1. Sr2Pt4Al3 [Cmce]: DFT (r2SCAN) principal EFG component Vzz at the Sr site 1.40 ×10²¹ V/m², asymmetry parameter of the electric field gradient at Sr 0.51, magnitude of CQ(Sr) 10.3 MHz, Sr NQR frequency ν_NQR (highest line) 1.68 MHz
2. ordered Ba0.5Sr0.5SeO4 [R-3]: DFT (r2SCAN) Se–O nearest-neighbor distance 1.65 Å, Sr–O nearest-neighbor distance 2.55 Å, Ba–O nearest-neighbor distance 2.92 Å
3. glassy silicon aluminum oxynitride (Al/(Si+Al) = 0.11, N/(N+O) = 0.65): r²SCAN+rVV10 (remark: a learned potential made the glass) dielectric constant (electronic part) 3.50, zero-frequency dielectric constant 7.44
4. C13H13CuN3O3 [P21]: r²SCAN+rVV10 C11 20.7 GPa, C12 7.4 GPa, C13 12.5 GPa, C22 20.2 GPa, C23 6.3 GPa, C33 32.8 GPa
5. mercury(II) sulfide [C2/c]: hybrid DFT (HSE06) computed bandgap energy 2.59 eV [experiment: HgS (P3121): band gap = 2.0 eV (red form)]
6. ordered Sn0.3Ge0.1Si0.6 [Cm], bismuth-on-silicon substitution (site 3 of 6), 1 in 18: DFT (r2SCAN) cell length a 7.202 Å, length of lattice vector b 4.160 Å, c 16.99 Å, ⟨dNN⟩ (dopant site, 4-fold coordination) 2.816 Å, change in cell volume per atom 2.718 %
7. LiSrBS3 [Pnma]: hybrid DFT (HSE06) high-frequency relative permittivity 4.21, refractive index (RI) 2.05, n_max − n_min 0.126, sub-bandgap reflectance 0.119, electronic part of the polarisability (αel) 15.0 Å³ per formula unit
8. RbNaPuS3 [P21/m]: r²SCAN+rVV10 shifted to the HSE06 gap computed energy difference ΔE (absorption onset minus band gap) 0.06 eV, optical absorption coefficient for vertical transitions at a wavelength of 589 nm 6.7 per μm, ideal PCE at 0.5 μm absorber thickness (direct transitions only) 28.4 %
9. glassy Na2O-SiO2 (molar ratio 33.9:66.1): r²SCAN+rVV10 (remark: a learned potential made the glass; this method failed its lab check; its conductivities tend to be low) harmonic (Allen-Feldman) thermal conductivity at 100 K 0.427 W m⁻¹ K⁻¹, harmonic (Allen-Feldman) thermal conductivity at 150 K 0.553 W m⁻¹ K⁻¹, harmonic (Allen-Feldman) thermal conductivity at 200 K 0.632 W m⁻¹ K⁻¹, harmonic (Allen-Feldman) thermal conductivity at 250 K 0.686 W m⁻¹ K⁻¹, harmonic (Allen-Feldman) thermal conductivity at 400 K 0.778 W m⁻¹ K⁻¹, harmonic (Allen-Feldman) thermal conductivity at 500 K 0.811 W m⁻¹ K⁻¹
10. Sr3InRhO6 [R-3c]: DFT (r2SCAN) first moment of the normalized strontium partial phonon density of states 145 1/cm, first moment of the normalized indium partial phonon density of states 170 1/cm, first moment of the normalized rhodium partial phonon density of states 260 1/cm, first moment of the normalized oxygen partial phonon density of states 390 1/cm
11. LaNi9Ge2 [I41/amd]: DFT (r2SCAN) volume-normalized absorption cross section of a small nanosphere in water (400–700 nm) 18 μm²/μm³, volume-normalized absorption cross section of a small nanosphere in water (700–1350 nm) 3.5 μm²/μm³
12. glassy Hf0.65Ta0.23La0.12O2.06: r²SCAN+rVV10 (remark: a learned potential made the glass) density 8.549 g/cm^3, tensile modulus 135.606 GPa, mean coordination of the cations 6.415, average distance between bonded atoms 2.137 Å, formation energy E_f -3.578 eV per atom
13. Sc2IrAuC [P4/mmm]: DFT (r2SCAN) average QTAIM charge of Sc 1.72 e, average QTAIM charge of Ir -0.51 e, average QTAIM charge of Au -1.42 e, average QTAIM charge of C -1.50 e
14. NiPt2 [I4/mmm]: BEEF-vdW DOS within ~0.2 eV of EF 1.296 states/eV per atom, average Fermi velocity 3.704 10⁵ m/s, spin polarisation in the vicinity of the Fermi level -53.67 %, maximum atom-resolved spin moment 0.877 μB
15. SrAgAl [Pnma]: DFT (r2SCAN) real dielectric function ε1(633 nm) -4.2, imaginary part of the dielectric function at 633 nm 18
16. ordered Ga0.4Al0.6P [R3m]: DFT (r2SCAN) atomic volume 20.4 A^3/atom
17. TlZrS2F [P21/m]: DFT (r2SCAN) Tl 6s electron count per atom (filled states) 1.9, barycentre of the filled part of the Tl 6s band referenced to the valence band edge Ev -3.83 eV, Tl 6p electron count per atom (filled states) 0.6, barycentre of the filled part of the Tl 6p band referenced to the valence band edge Ev -3.67 eV, Zr 4d electron count per atom (filled states) 2.2, barycentre of the filled part of the Zr 4d band referenced to the valence band edge Ev -3.27 eV
18. Cs2SrCdSb2 [Pmc21]: r²SCAN+rVV10 atomic volume 37.0 A^3/atom
19. ordered PbS0.25Se0.5Te0.25 [R3m], neutral missing lead atom (next to 6 Se), 32-atom cell, from the pure elements: r²SCAN+SOC (remark: doubtful: it includes the strain energy of another functional's geometry) defect formation energy 2.13 eV
20. Ba2Pt3InGa4 [P-4m2]: DFT (r2SCAN) (remark: metallic, and in good metals electrons carry most of the heat) bulk modulus divided by modulus of rigidity 4.03, vl 3.40 km/s, transverse acoustic velocity 1.47 km/s, average acoustic velocity 1.66 km/s, θ_Debye 177 K, κL,min 0.45 W m⁻¹ K⁻¹
21. HoAuIn [P-62m]: DFT (r2SCAN) plasma frequency 3.40 eV, root-mean-square Fermi velocity 5.64 ×10⁵ m/s, ρ0λ product 25.2 ×10⁻¹⁶ Ω m², ωp,min 1.73 eV, maximum plasma energy ħω_p 5.37 eV, figure of merit ρλ along the optimal transport axis 10.9 ×10⁻¹⁶ Ω m²
22. Co0.25Fe0.75B [Pnma], random alloy: DFT (r2SCAN) enthalpy of mixing 26.8 meV per atom, interaction parameter Ω 0.286 eV per shared site, density 7.01 g/cm^3, volume expansion relative to Vegard's rule 0.1 %
23. SrGe2O5 [P-1], at 300 K: DFT (r2SCAN) phonon frequency below which 50% of the heat is carried 67 1/cm, phonon frequency below which 90% of the heat is carried 247 1/cm
24. Hg2VO3(AsO4) [Cm]: r²SCAN shifted to the HSE06 gap static index of refraction (electronic only) 2.07, high-frequency relative permittivity 4.27, real part of the complex refractive index at 589 nm 2.14, birefringence Δn at long wavelengths 0.141, Δn(589 nm) 0.165, Abbe number 18